Calculated properties

formula & space group & theory & result \\
\hline
C$_{5}$H$_{9}$N$_{9}$O$_{2}$S & P$\bar{1}$, No. 2 & r²SCAN+rVV10 & first-neighbor distance r(H–O) 1.02 Å; first-neighbor distance r(H–N) 1.03 Å; first-neighbor distance r(C–H) 1.09 Å; first-neighbor distance r(C–N) 1.29 Å; shortest N–N bond length 1.30 Å; first-neighbor distance r(O–S) 1.54 Å \\
ZnCm$_{2}$(SO$_{4}$)$_{2}$(TeO$_{3}$)$_{2}$ & P$\bar{1}$, No. 2 & r²SCAN & first-neighbor distance r(S–O) 1.47 Å; first-neighbor distance r(Te–O) 1.88 Å; first-neighbor distance r(Zn–O) 2.03 Å; minimum Cm–O interatomic distance 2.35 Å \\
ZrPbCl$_{6}$ & C2/m, No. 12 & r²SCAN+rVV10 & first-neighbor distance r(Zr–Cl) 2.46 Å; first-neighbor distance r(Pb–Cl) 2.87 Å \\
C$_{4}$H$_{3}$KO$_{4}$ & Pbcm, No. 57 & r²SCAN+rVV10 & first-neighbor distance r(H–C) 1.08 Å; first-neighbor distance r(H–O) 1.20 Å; first-neighbor distance r(C–O) 1.24 Å; first-neighbor distance r(K–O) 2.77 Å \\
AgCuSc & I4mm, No. 107 & r²SCAN & first-neighbor distance r(Cu–Ag) 2.78 Å; first-neighbor distance r(Sc–Cu) 2.78 Å \\
Pt$_{2}$RhMo & I$\bar{4}$m2, No. 119 & r²SCAN & first-neighbor distance r(Mo–Pt) 2.75 Å; first-neighbor distance r(Rh–Pt) 2.75 Å \\
AgCu$_{4}$Pd$_{3}$ & I4/mmm, No. 139 & r²SCAN & first-neighbor distance r(Pd–Cu) 2.57 Å; first-neighbor distance r(Cu–Ag) 2.61 Å \\
LaRh2Si2 & P4/nmm & r²SCAN & first-neighbor distance r(Rh–Si) 2.44 Å; first-neighbor distance r(La–Rh) 3.20 Å \\